First-principles data

formula	symmetry	system	method	result	measured
HfNiP	P63/mmc	(11-20) surface, 3.7 Å film	PBEsol+DMFT	Sommerfeld coefficient γ 6.756 mJ/(mol K²)	-
AgInTe4Zn2	I-42m, #121	-	a learned potential, harmonic, on a structure that the potential relaxed and DFT didn't	ω_upper/ω_lower of the lowest phonon gap (MLIP, 1 if none) 1.08; MLIP zero-point energy E_ZPE 21.9 meV atom⁻¹; vibrational entropy at 298 K by a learned potential 348.8 J/(mol K)	-
Ir2Ni	Pnma, #62	-	PBEsol+DMFT	Sommerfeld coefficient γ 10.944 mJ/(mol K²)	-
Ni2VZn3	P4/mmm, #123	-	PBEsol+DMFT	Sommerfeld coefficient γ 10.752 mJ/(mol K²)	-
PtGa with nickel occupying 1 out of 12 platinum sites and aluminum occupying 3 out of 12 gallium sites	-	-	DFT (r2SCAN)	volume change on formation from the elements -12.2 %; formation energy relative to the pure elements -0.760 eV/atom; ΔE vs. competing phases 0.0017 eV/atom	-
CuNa3Sb3	C2/m, #12	-	r2SCAN+rVV10	hull distance 28 meV atom⁻¹; cohesive energy (E_coh) 2.62 eV/atom; density of states at the Fermi energy 0.23 per eV per atom; band value of the electronic specific heat coefficient 3.85 mJ/(mol K²); crystallographic density D_x 4.63 g/cm3; formation energy with SOC -0.348 eV/atom	-
AlCo4Ir	F-43m, #216	-	PBEsol+DMFT	Sommerfeld coefficient γ 109.98 mJ/(mol K²)	-
Ga4LaRh2Ru	R-3m, #166	-	DFT (r2SCAN)	hull distance 54 meV atom⁻¹; cohesive energy (E_coh) 4.73 eV/atom; density of states at the Fermi energy 0.37 per eV per atom; band value of the electronic specific heat coefficient 6.88 mJ/(mol K²); crystallographic density D_x 8.70 g/cm3	-
Ge2O7Sr3	P2_1/c, #14	-	r2SCAN+rVV10, harmonic	r2SCAN ratio of the top to the bottom of the first phonon gap (1 if gapless) 1.03; DFT-r2SCAN zero point energy 61.9 meV atom⁻¹; r²SCAN-calculated S_vib at 298 K 277 J/(mol K)	-
Fe2Pt5Ge	Pbam	-	DFT (r2SCAN)	hull distance 58 meV atom⁻¹; cohesive energy (E_coh) 5.51 eV/atom; density of states at the Fermi energy 0.57 per eV per atom; band value of the electronic specific heat coefficient 10.72 mJ/(mol K²); crystallographic density D_x 16.49 g/cm3; formation energy with SOC -0.278 eV/atom	-
V2Cr3Ge	P63/mmc	-	DFT (r2SCAN)	hull distance 219 meV atom⁻¹; cohesive energy (E_coh) 3.93 eV/atom; density of states at the Fermi energy 0.37 per eV per atom; band value of the electronic specific heat coefficient 5.28 mJ/(mol K²); crystallographic density D_x 7.23 g/cm3	-
CoNiPt2	Pmmm, #47	superlattice, 4/4 stacking	PBEsol+DMFT	Sommerfeld coefficient γ 50.80 mJ/(mol K²)	-
NbP2Ta	Imm2, #44	-	DFT (r2SCAN)	hull distance 0.0 meV atom⁻¹; cohesive energy (E_coh) 6.36 eV/atom; density of states at the Fermi energy 0.04 per eV per atom; band value of the electronic specific heat coefficient 0.44 mJ/(mol K²); crystallographic density D_x 8.80 g/cm3; formation energy with SOC -1.068 eV/atom	-
O9Sb3Y	P2_1/m, #11	-	DFT (r2SCAN)	50 K vibrational entropy 9 J/(mol K); 100 K vibrational entropy 46 J/(mol K); 200 K vibrational entropy 139 J/(mol K); 298 K vibrational entropy 224 J/(mol K); 600 K vibrational entropy 412 J/(mol K); 1000 K vibrational entropy 569 J/(mol K)	-
WC-type NNb	-	strained +3% in shear between [11-20] and [1-100]	PBEsol+DMFT	Sommerfeld coefficient γ 0.260 mJ/(mol K²)	unstrained NNb (phase not stated): Sommerfeld coefficient = 2.6 mJ/(mol K²) (low-temperature specific heat)
AlFe3Hf2	P6_3/mmc, #194	-	DFT (r2SCAN)	hull distance 0.0 meV atom⁻¹; cohesive energy (E_coh) 5.39 eV/atom; density of states at the Fermi energy 0.49 per eV per atom; band value of the electronic specific heat coefficient 6.90 mJ/(mol K²); crystallographic density D_x 10.31 g/cm3; formation energy with SOC -0.340 eV/atom	-
Au2AgIn	Fm-3m	-	DFT (r2SCAN)	hull distance 36 meV atom⁻¹; cohesive energy (E_coh) 3.17 eV/atom; density of states at the Fermi energy 0.26 per eV per atom; band value of the electronic specific heat coefficient 2.44 mJ/(mol K²); crystallographic density D_x 13.87 g/cm3; formation energy with SOC -0.138 eV/atom	-
Sr5Ge2N6	C2/c	-	DFT (r2SCAN)	50 K vibrational entropy 36 J/(mol K); 100 K vibrational entropy 108 J/(mol K); 200 K vibrational entropy 237 J/(mol K); 298 K vibrational entropy 335 J/(mol K); 600 K vibrational entropy 538 J/(mol K); 1000 K vibrational entropy 698 J/(mol K)	-
B6Fe12Sr	R-3m, #166	-	DFT (r2SCAN)	hull distance 119 meV atom⁻¹; cohesive energy (E_coh) 5.11 eV/atom; density of states at the Fermi energy 0.51 per eV per atom; band value of the electronic specific heat coefficient 22.6 mJ/(mol K²); crystallographic density D_x 6.67 g/cm3	-
TiNb2Al9	P-3m1	-	PET-OMAD-S (machine-learned potential)	α_V/3 (300 K) 15.71 ×10⁻⁶ K⁻¹; thermodynamic Grüneisen parameter γ_th at 300 K 2.150; C_p at 300 K 277.1 J/(mol K); absolute entropy at 298.15 K 312.5 J/(mol K)	-
Ge2S3	Pnma, #62	-	r2SCAN+rVV10	C_V,m at 50 K 27.5 J/(mol K); C_V,m at 100 K 63.5 J/(mol K); C_V,m at 200 K 101.0 J/(mol K); C_V,m at 298 K 113.0 J/(mol K); C_V,m at 600 K 121.5 J/(mol K); C_V,m at 1000 K 123.5 J/(mol K)	-
Cu5O10P2	P-1, #2	-	DFT (r2SCAN)	50 K vibrational entropy 29 J/(mol K); 100 K vibrational entropy 92 J/(mol K); 200 K vibrational entropy 218 J/(mol K); 298 K vibrational entropy 325 J/(mol K); 600 K vibrational entropy 564 J/(mol K); 1000 K vibrational entropy 765 J/(mol K)	-
Au2LaTiZn	I-4m2, #119	-	PBEsol+DMFT	Sommerfeld coefficient γ 14.250 mJ/(mol K²)	-
AlSb	P4_2/mnm, #136	-	r2SCAN+rVV10	50 K vibrational entropy 10.0 J/(mol K); 100 K vibrational entropy 24.8 J/(mol K); 200 K vibrational entropy 49.0 J/(mol K); 298 K vibrational entropy 66.4 J/(mol K); 600 K vibrational entropy 99.6 J/(mol K); 1000 K vibrational entropy 124.6 J/(mol K)	AlSb (zincblende, F-43m): standard entropy = 65 J/(mol K) (298.15 K)